Simulation summary

We ran r2SCAN+rVV10 on a-Al₂O₃-Ta₂O₅-HfO₂ (23 mol% HfO₂ and 18.6 mol% Ta₂O₅, balance Al₂O₃) (remark: a learned potential made the glass) and found that its harmonic heat capacity (500 K) is 0.548 J/(g K) and its harmonic heat capacity (600 K) is 0.574 J/(g K).

We ran r2SCAN on Fe₆₉P₂₄Co₇ amorphous alloy (remark: a learned potential made the glass) and found that its harmonic heat capacity (100 K) is 0.252 J/(g K), its harmonic heat capacity (150 K) is 0.348 J/(g K), its harmonic heat capacity (200 K) is 0.400 J/(g K), its harmonic heat capacity (250 K) is 0.430 J/(g K), its harmonic heat capacity (300 K) is 0.449 J/(g K) and its harmonic heat capacity (400 K) is 0.469 J/(g K).

We ran r2SCAN+rVV10 on a-Te₆₂Ge₂₃Se₁₀Si₅ (remark: a learned potential made the glass) and found that its harmonic heat capacity (500 K) is 0.234 J/(g K) and its harmonic heat capacity (600 K) is 0.235 J/(g K).

When a-Se₄₅As₃₆Ga₁₉ is calculated with r2SCAN+rVV10 (remark: a learned potential made the glass), the harmonic heat capacity (500 K) is 0.323 J/(g K) and the harmonic heat capacity (600 K) is 0.325 J/(g K).

When a-Si₀.₃₆Al₀.₃₅Hf₀.₂₉O₁.₃₃N₀.₃₃ is calculated with r2SCAN+rVV10 (remark: a learned potential made the glass), the harmonic heat capacity (500 K) is 0.566 J/(g K) and the harmonic heat capacity (600 K) is 0.596 J/(g K).

When a-Al₀.₅Ba₀.₂₄Si₀.₁₈La₀.₀₈O₁.₀₃N₀.₂₉ is calculated with r2SCAN+rVV10 (remark: a learned potential made the glass), the harmonic heat capacity (500 K) is 0.595 J/(g K) and the harmonic heat capacity (600 K) is 0.622 J/(g K).

We ran r2SCAN+rVV10 on a-HfO₂-Al₂O₃ (32.5 mol% Al₂O₃, balance HfO₂) (remark: a learned potential made the glass) and found that its harmonic heat capacity (500 K) is 0.450 J/(g K) and its harmonic heat capacity (600 K) is 0.469 J/(g K).

When a-Si₀.₇Y₀.₃O₁.₁₁N₀.₅ is calculated with r2SCAN+rVV10 (remark: a learned potential made the glass), the harmonic heat capacity (500 K) is 0.744 J/(g K) and the harmonic heat capacity (600 K) is 0.787 J/(g K).

When amorphous Al₂O₃/In₂O₃-doped SnO₂ (10.7 mol% Al₂O₃ and 8.3 mol% In₂O₃) is calculated with r2SCAN+rVV10 (remark: a learned potential made the glass), the harmonic heat capacity (500 K) is 0.477 J/(g K) and the harmonic heat capacity (600 K) is 0.495 J/(g K).

We ran r2SCAN+rVV10 on amorphous Si74Ba15B11 oxide (remark: a learned potential made the glass) and found that its harmonic heat capacity (100 K) is 0.241 J/(g K), its harmonic heat capacity (150 K) is 0.355 J/(g K), its harmonic heat capacity (200 K) is 0.450 J/(g K), its harmonic heat capacity (250 K) is 0.531 J/(g K), its harmonic heat capacity (300 K) is 0.598 J/(g K) and its harmonic heat capacity (400 K) is 0.703 J/(g K).

We ran r2SCAN+rVV10 on a-Ge₀.₈₉Ti₀.₁₁O₂ (remark: a learned potential made the glass) and found that its harmonic heat capacity (100 K) is 0.227 J/(g K), its harmonic heat capacity (150 K) is 0.326 J/(g K), its harmonic heat capacity (200 K) is 0.403 J/(g K), its harmonic heat capacity (250 K) is 0.466 J/(g K), its harmonic heat capacity (300 K) is 0.515 J/(g K) and its harmonic heat capacity (400 K) is 0.585 J/(g K).

When amorphous Si73Al27 oxynitride with 43% N is calculated with r2SCAN+rVV10 (remark: a learned potential made the glass), the harmonic heat capacity (500 K) is 0.974 J/(g K) and the harmonic heat capacity (600 K) is 1.04 J/(g K).